DFT results

Crystal; Symmetry; Theory; Result
RbK2TlBr4 (rubidium potassium thallium bromide); P2/m, monoclinic; r²SCAN+rVV10; 46 component of the elastic stiffness tensor in Voigt notation 7.9 GPa
GeS2Sn; Pmc21, orthorhombic; r²SCAN+rVV10; "11 component of the elastic stiffness tensor in Voigt notation 90.3 GPa; 12 component of the elastic stiffness tensor in Voigt notation 35.0 GPa; 13 component of the elastic stiffness tensor in Voigt notation 17.2 GPa; 22 component of the elastic stiffness tensor in Voigt notation 39.9 GPa; 23 component of the elastic stiffness tensor in Voigt notation 15.0 GPa; 33 component of the elastic stiffness tensor in Voigt notation 54.2 GPa"
LaMg2Ni intermetallic; Cmcm, orthorhombic; DFT-r2SCAN; "44 component of the elastic stiffness tensor in Voigt notation 34.8 GPa; 55 component of the elastic stiffness tensor in Voigt notation 48.9 GPa; 66 component of the elastic stiffness tensor in Voigt notation 6.1 GPa"
Ti2RhIr intermetallic; P4/mmm, tetragonal; DFT-r2SCAN; "11 component of the elastic stiffness tensor in Voigt notation 310 GPa; 12 component of the elastic stiffness tensor in Voigt notation 190 GPa; 13 component of the elastic stiffness tensor in Voigt notation 177 GPa; 33 component of the elastic stiffness tensor in Voigt notation 323 GPa; 44 component of the elastic stiffness tensor in Voigt notation 69.5 GPa; 66 component of the elastic stiffness tensor in Voigt notation 106 GPa"